DFT results

orthorhombic intermetallic WCrMo in Fmm2, #42 by HSEsol+SOC → unit cell volume 167.6 Å³, number of formula units Z 4
trigonal intermetallic IrNi₃Cu₂ in P3̄m1, #164 by PBEsol → unit cell volume (Z = 2) 136.3 Å³
cubic AgZn₇In₁₆O₃₂ (silver zinc indium oxide) in P4̄3m, #215 by r2SCANh → unit cell volume (Z = 1) 712.9 Å³, volume per atom 12.73 Å³
CuAu-type NiPt by PBEsol → unit cell volume 25.64 Å³, number of atoms in the cell 2, volume per atom 12.82 Å³
orthorhombic Ga4 In2 La2 Pd1 Pt1 in C222, #21 by MACE-MPA-0 (machine-learned potential) → unit cell volume (20 atoms) 424.5 Å³
orthorhombic N2 O1 Zr6 in Pnnm, #58 by MACE-MPA-0 (machine-learned potential) → unit cell volume (Z = 2) 290.4 Å³
tetragonal Sr₂SnMg₂Se₅ (strontium tin magnesium selenide) in I4mm, #107 by PBEsol → unit cell volume 518.3 Å³, number of atoms in the cell 20
Nb2PtSn in P4/mmm by r²SCAN → unit cell volume (4 atoms) 70.96 Å³, volume per atom 17.74 Å³
orthorhombic CoF₃ (cobalt trifluoride) in C222₁, #20 by r2SCAN+U → unit cell volume 179.5 Å³, number of atoms in the cell 16
monoclinic Ge2 Sb2 Se1 Te4 in Cm, #8 by PBEsol → unit cell volume (18 atoms) 525.0 Å³, volume per atom 29.17 Å³
rhombohedral intermetallic Ba₂IrCu in R3m, #160 by HSE03+SOC → unit cell volume (hexagonal axes, Z = 3) 427.6 Å³, volume per atom 35.63 Å³
cubic Ba2 O6 Sb1 Yb1 in Fm3̄m, #225 by r²SCAN → unit cell volume (Z = 4) 588.8 Å³
SrCaIr2Fe2Si4 in C222 by r2SCAN+rVV10 → unit cell volume 328.9 Å³, number of atoms in the cell 20
trigonal Se2 Ta2 Te4 Ti1 in P3m1, #156 by r2SCAN+rVV10 → unit cell volume (Z = 1) 239.1 Å³
NaMnPaS4 in Imma by r²SCAN → unit cell volume 673.4 Å³, number of atoms in the cell 28
Sr7Cu24PtO32 in Cmm2 by r2SCAN+U → unit cell volume 1693 Å³, number of atoms in the cell 128, volume per atom 13.23 Å³